Calculated properties

Crystal  Space group  System  Theory  Remark  Result
L12 Pd₃Ti  -  biaxially strained by +1.5% in the (111) plane, cell otherwise fixed  MEAM (force field)  without LO-TO splitting  top optical phonon 251 cm-1
Ba₂Br₆Cd  P2₁/c, no. 14  -  DFT-r2SCAN  -  density 4.72 g/cm³; energy above competing phases 6 meV/atom; cohesive energy 3.51 eV/atom
Ca₃I₈Mn  R3̄m, no. 166  -  r2SCAN+U+rVV10  -  mean electron mass 0.64 m_e
Ga₇La₂Mg  P4̄m2, no. 115  -  DFT-r2SCAN  -  resistivity at 300 K (a) 48 μΩ cm; resistivity at 300 K (c) 45 μΩ cm
Ba₃O₆W  R3̄, no. 148  mobile electrons  r2SCAN + SOC  -  Seebeck coefficient at 600 K (doping 1e+18 per cm³) -687 μV/K; Seebeck coefficient at 600 K (doping 1e+19 per cm³) -489 μV/K; Seebeck coefficient at 600 K (doping 1e+20 per cm³) -292 μV/K; Seebeck coefficient at 600 K (doping 1e+21 per cm³) -107 μV/K
BaK₂O₇Ta₂  I4/mmm, no. 139  absolute temperature 600 K  DFT-r2SCAN  -  lattice thermal conductivity 3.1 W/(m K); isotopically pure lattice thermal conductivity 3.1 W/(m K); lattice thermal conductivity in 100 nm grains 2.6 W/(m K); lattice thermal diffusivity 1.2 mm²/s; isochoric heat capacity 2.65 MJ/(m³ K); heat capacity weighted anharmonic linewidth percent of frequency 4.7
C₁₁H₁₆N₂O₆Zn  P1, no. 1  p-type carriers  r2SCAN + SOC  The holes are so heavy that they may hop rather than move in bands, which the calculation assumes  Seebeck coefficient at 300 K (doping 1e+18 per cm³) 716 μV/K; Seebeck coefficient at 300 K (doping 1e+19 per cm³) 517 μV/K; Seebeck coefficient at 300 K (doping 1e+20 per cm³) 318 μV/K; Seebeck coefficient at 300 K (doping 1e+21 per cm³) 112 μV/K
CdCu₂SeSnTe₃  Cm, no. 8  mobile electrons  HSE06 + SOC  -  Seebeck coefficient at 900 K (doping 1e+18 per cm³) -238 μV/K; Seebeck coefficient at 900 K (doping 1e+19 per cm³) -282 μV/K; Seebeck coefficient at 900 K (doping 1e+20 per cm³) -135 μV/K
Fe₃Ir₃Pd  Cmcm, no. 63  -  SCAN  -  net moment 0.00 μB/atom
AlMgNi  Imma, no. 74  -  DFT-r2SCAN  -  elastic constant (C11) 240 GPa; elastic constant (C12) 29.2 GPa; elastic constant (C13) 56.1 GPa; elastic constant (C22) 211 GPa; elastic constant (C23) 74.4 GPa; elastic constant (C33) 202 GPa
O₆Rh₂W  P4₂/mnm, no. 136  -  DFT-r2SCAN  -  bulk over shear modulus 2.95; longitudinal sound speed 6.68 km/s; transverse sound speed 3.23 km/s; mean sound speed 3.63 km/s; Debye temperature 489 K; minimum lattice thermal conductivity 1.5 W/(m K)
In₃O₇V  Cmcm, no. 63  -  DFT-r2SCAN  -  electron mass (along c) 0.82 m_e; electron mass (along a) 1.9 m_e; electron mass (along b) 3.6 m_e
BrCl₂I₆Sc₃  Cm, no. 8  -  HSE06+D3(BJ)  -  bulk modulus 9 GPa
cassiterite (O₂Sn)  -  (Va_Sn–Ta_Sn) defect complex  DFT-r2SCAN  Ta_Sn–v_Sn(+2) can rearrange into a lower defect; the host may rearrange around Ta_Sn–v_Sn(+2); a lower state of Ta_Sn–v_Sn(+2) may be missing; Ta_Sn–v_Sn(+1) can rearrange into a lower defect; the host may rearrange around Ta_Sn–v_Sn(+1); Ta_Sn–v_Sn can rearrange into a lower defect  transition level above valence band (+2/+1) 0.14 eV
Np2Be4AlSi3  P-4m2  237Np Mössbauer spectrum  DFT-r2SCAN  -  isomer shift against NpAl2 (Np) 13 mm/s
Ag₂AlGaS₆Zn₂  P1, no. 1  -  DFT-PBEsol  -  lowest optical phonon at the zone centre (negative if imaginary) 46.04 cm⁻¹